First-principles data

Task: estimate the PBE result for TaNbAsP [Imm2].
Answer: unit-cell volume 134.4 Å³, number of formula units Z 2 and volume per atom 16.81 Å³

Task: estimate the r²SCAN result for Sc3Mg4Al [Immm].
Answer: volume of the unit cell (Z = 2) 351.5 Å³ and volume per atom 21.97 Å³

Task: estimate the r²SCAN result for TiPtSi [Pnma].
Answer: volume of the unit cell 177.3 Å³, number of atoms in the cell 12 and volume per atom 14.77 Å³

Q: What does r²SCAN give for Co2CuGe2 [Pmma]?
A: The volume of the conventional unit cell is 125.9 Å³ and the number of atoms in the cell is 10.

Task: estimate the PBEsol result for NaCuGa2Te4 [I-42m].
Answer: unit cell volume (16 atoms) 479.2 Å³

Q: What does revPBE give for ZrCl4 [P2/c] (remark: it relaxed far from the starting structure)?
A: The volume of the conventional unit cell (Z = 2) is 489.0 Å³.

Q: What does r2SCAN+rVV10 give for Na3BaYb2BiSb2 [Amm2]?
A: The volume of the conventional unit cell is 545.8 Å³, the number of atoms in the cell is 18 and the volume per atom is 30.32 Å³.

Q: What does r²SCAN give for Tl2Pb2BeO4 [C2]?
A: The cell volume (18 atoms) is 338.8 Å³ and the volume per atom is 18.82 Å³.

Task: estimate the PBEsol result for OsO2 [P42/mnm].
Answer: unit-cell volume (6 atoms) 63.12 Å³

Q: What does r²SCAN give for Sc2Ag3Ge3 [Amm2]?
A: The cell volume is 325.3 Å³, the number of atoms in the cell is 16 and the volume per atom is 20.33 Å³.

Q: What does r²SCAN give for BaSrTc2O6 [P4/mmm]?
A: The conventional cell volume is 127.7 Å³, the number of formula units Z is 1 and the volume per atom is 12.77 Å³.

Q: What does r²SCAN give for NdTe [Fm-3m]?
A: The unit cell volume (8 atoms) is 257.2 Å³.

Task: estimate the PBEsol result for ScAgSe2 [C2/m].
Answer: cell volume V (16 atoms) 359.0 Å³

Q: What does SevenNet-0 (machine-learned potential) give for Li2AgPSeS3 [Cm]?
A: The unit cell volume (Z = 2) is 343.4 Å³.

Task: estimate the HSE06 result for Sr3CaGe2S8 [C2].
Answer: unit-cell volume 761.4 Å³ and number of formula units Z 2

Task: estimate the r2SCAN+U result for Cs2NiAuO4 [C2/m].
Answer: volume of the unit cell 748.2 Å³ and number of formula units Z 4

Task: estimate the SevenNet-l3i5 (machine-learned potential) result for PtRhCo8 [P4/m].
Answer: cell volume V 116.2 Å³ and number of atoms in the cell 10

Task: estimate the SevenNet-l3i5 (machine-learned potential) result for Cd3MgS4 [R-3m].
Answer: unit cell volume (hexagonal axes) 484.2 Å³ and number of atoms in the cell 24

Task: estimate the SevenNet-l3i5 (machine-learned potential) result for ZnGa2Se2S2 [P-42m].
Answer: unit cell volume 323.9 Å³ and number of formula units Z 2

Task: estimate the PBE result for Tl [Im-3m].
Answer: conventional cell volume (2 atoms) 62.68 Å³ and volume per atom 31.34 Å³

Q: What does r²SCAN give for PuNb2O8 [C2/m]?
A: The unit-cell volume is 275.2 Å³ and the number of formula units Z is 2.

Q: What does PBEsol give for Sc2MnNi2Sn [P-3m1]?
A: The cell volume is 93.10 Å³ and the number of formula units Z is 1.

Task: estimate the PBEsol result for Zr3Re3Si2B [P-62m].
Answer: volume of the conventional unit cell 134.5 Å³ and number of formula units Z 1

Task: estimate the PBEsol result for WMoO6 [P4/mmm].
Answer: volume of the conventional unit cell 109.6 Å³ and number of formula units Z 1

Task: estimate the r²SCAN result for CrNb8VO7 [P4/mmm].
Answer: volume of the conventional unit cell (17 atoms) 214.5 Å³

Task: estimate the r²SCAN result for MgV4Ru5 [P4/mmm].
Answer: volume of the conventional unit cell 137.0 Å³ and number of formula units Z 1

Task: estimate the r2SCAN+D3(BJ) result for AgCuBi2O2S2 [P-4m2].
Answer: cell volume V (Z = 1) 133.6 Å³

Q: What does MACE-MPA-0 (machine-learned potential) give for Cd3HgZn2Se6 [P1]?
A: The unit cell volume (12 atoms) is 336.0 Å³.

Task: estimate the r²SCAN result for Sc3Au2Sn3 [P-62m].
Answer: unit cell volume 170.6 Å³ and number of formula units Z 1

Q: What does r2SCAN+rVV10 give for 4Ha-TaSe2?
A: The unit cell volume is 267.5 Å³ and the number of formula units Z is 4.

Q: What does r2SCAN+rVV10 give for InSeBr [P21/c]?
A: The unit-cell volume is 340.9 Å³ and the number of atoms in the cell is 12.

Q: What does r²SCAN give for ZrTi2NbN4 [R3m]?
A: The volume of the conventional unit cell (hexagonal axes) is 251.1 Å³ and the number of formula units Z is 3.